Simulation summary

1. Y2CoIrGa (Imm2): r²SCAN field gradient Vzz (Y) -7.01 ×10²¹ V/m², field gradient's asymmetry (Y) 0.74, field gradient Vzz (Co) 2.88 ×10²¹ V/m², quadrupole coupling size (Co) 29.2 MHz, highest NQR line (Co) 5.97 MHz
2. Zr₂HfCa₃N₆ (C2/m), Nb_Zr center: HSE transition level above valence band (+1/0) 1.41 eV, transition level below conduction band (+1/0) 0.00 eV
3. parawollastonite (CaSiO3) (P21/c): r²SCAN highest polar longitudinal frequency 1135 cm-1
4. Cu₄TiSc (P4/mmm), (110) face, Cu4TiSc-terminated, with Cu4TiSc beneath: r²SCAN tensile surface stress averaged over directions 2.3 N/m
5. Pt₂MgAgO₆ (Cmmm): r²SCAN highest phonon frequency 721 cm-1, highest longitudinal phonon frequency at gamma 699 cm-1, mean phonon frequency 377 cm-1, Debye temperature of the mean phonon frequency 723 K, widest phonon gap 0 cm-1, zero point energy 70.1 meV/atom
6. PtPdMn (Pmm2): r²SCAN energy of formation -0.51 eV/atom
7. Hg3SbI3 (Pm): r²SCAN+rVV10 density 7.00 g/cm³, cohesive energy 1.57 eV/atom
8. glassy Si₂₂.₈Ba₁₀.₈Mg₅O₆₁.₄: r²SCAN+rVV10 (remark: a learned potential made the glass) harmonic heat capacity (100 K) 0.226 J/(g K), harmonic heat capacity (150 K) 0.323 J/(g K), harmonic heat capacity (200 K) 0.401 J/(g K), harmonic heat capacity (250 K) 0.464 J/(g K), harmonic heat capacity (300 K) 0.515 J/(g K), harmonic heat capacity (400 K) 0.590 J/(g K)
9. Tl3In3GeBr8 (R-3m): r²SCAN+rVV10 field gradient Vzz (Tl) 6.11 ×10²¹ V/m², field gradient's asymmetry (Tl) 0.45, field gradient Vzz (In) 2.34 ×10²¹ V/m², field gradient's asymmetry (In) 0.40, quadrupole coupling size (In) 43.6 MHz, highest NQR line (In) 7.18 MHz
10. magnesium telluride (R3̄m): r²SCAN and r²SCAN+rVV10 electronic permittivity 4.96, ionic permittivity 1.87, refractive index 2.23, birefringence 0.100, reflectance below the gap 0.145, electronic polarisability 8.99 Å³ per formula unit
11. α-quartz silica, Hᵢ–Mg_Si complex: HSE (remark: Mg_Si–H_i(-3) is lower with its parts further apart; the host may rearrange around Mg_Si–H_i(-3); Mg_Si–H_i(-3) may not be converged) metastable transition level above valence band (-2/-3) 6.17 eV, metastable transition level below conduction band (-2/-3) 1.61 eV
12. MoNi4Pd (F-43m): r²SCAN field gradient Vzz (Mo) 0.00 ×10²¹ V/m², field gradient Vzz (Ni) -2.82 ×10²¹ V/m², field gradient's asymmetry (Ni) 0.00, quadrupole coupling size (Ni) 11.1 MHz, highest NQR line (Ni) 5.53 MHz, field gradient Vzz (Pd) 0.00 ×10²¹ V/m²